Formula; Symmetry; System; Method; Remark; Result
Zr8Fe3Cu; C222; -; r2SCAN; -; "minimum Fe–Cu interatomic distance 2.64 Å; shortest Fe–Fe bond length 2.64 Å; minimum Zr–Fe interatomic distance 2.77 Å; minimum Zr–Cu interatomic distance 2.79 Å"
RbAlAs2O7; P-1; -; r2SCAN; -; CBM effective mass 0.51 m_0
CsHgBr2; I-42m; -; r2SCAN+rVV10 shifted to the HSE06 gap; -; "real part of the refractive index at 589 nm with the electric field perpendicular to c 2.29; c-axis refractive index at 589 nm 2.48"
Ti8ON7; Fm-3m; dilute Co solute; r2SCAN; "it replaces Ti; with a chemical potential of -1.0 eV for the replaced atom"; solution energy relative to the elemental solute 2.55 eV
Ag2SiTe3; Cc; -; HSE06 + SOC; -; "intrinsic Seebeck coefficient along the direction of highest electrical conductivity at 600 K -266 μV/K; intrinsic Seebeck coefficient along the direction of highest electrical conductivity at 900 K -145 μV/K; intrinsic Seebeck coefficient along the second most conductive axis at 600 K -575 μV/K; intrinsic Seebeck coefficient along the second most conductive axis at 900 K -317 μV/K; thermopower S at 600 K (undoped, direction of third-highest electrical conductivity) -431 μV/K; thermopower S at 900 K (undoped, direction of third-highest electrical conductivity) -180 μV/K"
AgMgInF6; P42nm; indium antisite on the magnesium site (InMg), in the growth that favours it most; r2SCAN with HSE06 band edges; -; formation energy E_f of the defect with charge -1 for a Fermi level at the top of the valence band 4.99 eV
AgIrS2; R-3m; Ir-193 Moessbauer spectrometry; r2SCAN; -; δIS (Ir, rel. to Ir metal) -0.48 mm/s
GaTeCl; Pnma; sulfur-for-chlorine substitution (SCl); r2SCAN+rVV10, against HSE06's band edges; -; "donor level below the CBM 2.30 eV; depth of the impurity acceptor level above the top of the valence band 1.22 eV; deepest defect energy level (above the VBM or below the CBM, whichever is closer) 1.22 eV"
BiPaO4; R-3m; -; HSE06; -; volume per atom 14 Å^3/atom
RbNa2YCl6; R3; -; r2SCAN+rVV10 shifted to the HSE06 gap; -; "threshold energy for direct absorption of 1 per micrometer 6.75 eV; theoretical absorption onset relative to the band gap 0.01 eV; threshold energy for direct absorption of 10 per micrometer 6.83 eV; linear absorption coefficient (direct transitions, 589 nm) 0.00 per μm; theoretical maximum power conversion efficiency of a 0.5 μm thick solar cell from direct absorption 0.0 %"
K2TaAsO6; Fm-3m; -; r2SCAN; -; r2SCAN high-frequency relative permittivity 4.53
film of Ru on In2AsP(110); -; -; r2SCAN; -; energy per unit interface area 0.923 J m⁻²
Hf2Ti3TaN6; C2/m; -; r2SCAN; -; g(EF) 0.42 per eV per atom
Mg4SiGe3N8; P1; -; HSE06; -; theoretical bandgap 4.6 eV
Ge4SiS6; Cc; -; r2SCAN+rVV10; -; "in-plane me* 0.98 m_0; conduction-band density-of-states effective mass 2.3 m_0; effective density of states for electrons at T = 300 K 9e+19 per cm³; energy offset of the second conduction band from the first 0.08 eV; hole effective mass 1.6 m_0; effective mass of holes within the layers 1.8 m_0"
wolframite-type manganese(II) molybdate; -; -; a symmetry test for piezoelectricity; -; "maximum thickness-extensional electromechanical coupling k_t² 0.0 %; maximum longitudinal piezoelectric coefficient d33 0.0 pC/N; unsigned longitudinal piezoelectric modulus d in the c direction 0.0 pC/N; e33,max 0.00 C/m2; largest thin-film transverse piezoelectric coefficient e31,f 0.00 C/m2; maximum piezoelectric voltage constant g33 0.0 mV m/N"
disodium pentasulfide (Na2S5); Pnma; negative charge carriers (e⁻); r2SCAN + SOC; -; "thermopower at 900 K for a doping level of 1e+18 cm⁻³ -770 μV/K; thermopower at 900 K for a doping level of 1e+19 cm⁻³ -572 μV/K; thermopower at 900 K for a doping level of 1e+20 cm⁻³ -374 μV/K; thermopower at 900 K for a doping level of 1e+21 cm⁻³ -176 μV/K"
Cu2RuS3; Pc; -; r2SCAN+rVV10; -; "density ρ 6.15 g cm⁻³; energy relative to competing phases 79 meV per atom; cohesive energy of the solid 4.43 eV atom⁻¹"
Ag3SnBr2F6; C2/m; Sn-119 Moessbauer spectrometry; r2SCAN; -; "tin isomer shift referenced to SnO2 or CaSnO3 -0.20 mm/s; Sn quadrupole splitting -0.37 mm/s; Vzz(Sn) 4.16 ×10²¹ V/m²; Sn quadrupolar asymmetry parameter ηQ 0.61"
Li3Cu4FeO8; C2/m; -; r2SCAN+U; -; volume per atom 9 Å^3/atom
Y2HfO5; Pnma; -; r2SCAN; -; "average Bader volume of Y 12.6 Å3; average Bader volume of Hf 11.5 Å3; average Bader volume of O 15.3 Å3"
CaLa2Ga; Cmcm; -; r2SCAN; -; total magnetic moment per atom 0.0 μ_B/atom
(10-10) V2WC3 surface; P63/mmc; -; r2SCAN; -; γ_surf 2.9 J m⁻²
ZnIrF6; R-3; -; PBEsol; -; min. optical phonon freq. at Γ (imag. as negative) 125.0 cm^-1
cobalt mononitride (CoN); F-43m; -1.5% uniaxial strain along [110]; r2SCAN; -; "D(E) averaged from about 0.2 eV below to about 0.2 eV above EF 0.715 states/eV per atom; mean carrier speed at the Fermi energy 4.972 10⁵ m/s; strain energy 1.017 meV per atom; uniaxial stress (+ tensile, − compressive) -2.447 GPa"
C28H36S2; P-1; -; r2SCAN+rVV10; -; "E above hull 76 meV per atom; cohesive energy of the solid 4.74 eV atom⁻¹; density ρ 1.31 g cm⁻³"
CaBi3O6; R-3; negative charge carriers (e⁻); r2SCAN + SOC; The undoped crystal's own electrons and holes change the coefficient by 10 μV/K or more up to 10²¹ per cm³ at 300 K, up to 10²¹ at 600 K and up to 10²¹ at 900 K, and the second set's often at heavier doping and lower temperature too. Those values, of which some even have their sign reversed, hang on the overlap, and on giving electrons and holes the same relaxation time. r2SCAN can close a real gap. HSE06 gives these bands no gap; "thermopower at 300 K for a doping level of 1e+18 cm⁻³ 10 μV/K; thermopower at 300 K for a doping level of 1e+19 cm⁻³ 10 μV/K; thermopower at 300 K for a doping level of 1e+20 cm⁻³ 10 μV/K; thermopower at 300 K for a doping level of 1e+21 cm⁻³ 14 μV/K"
Ti2Ta5; I4/mmm; -3.6% biaxial strain in the (100) plane, other dimensions held; r2SCAN; -; theoretical bandgap 0.0 eV
Ga0.25Fe0.75N; F-43m; random alloy; r2SCAN; -; density ρ 5.43 g cm⁻³
rhombohedral CaPdF6(11-20) with a tetragonal SnO2(101) overlayer; -; -; r2SCAN+rVV10; -; "work of separation 0.98 J m⁻²; shortest nearest-neighbour distance across the interface 2.14 Å; interface dipole potential step ΔV -0.60 eV"
Mg2Pd4Pt2B; I4/mmm; -; r2SCAN; -; "minimum Pt–B interatomic distance 2.05 Å; minimum Pd–B interatomic distance 2.08 Å; minimum Mg–Pd interatomic distance 2.84 Å"
Li2CdGeSe2S2; P1; -; HSE06; -; min. optical phonon freq. at Γ (imag. as negative) 69.60 cm^-1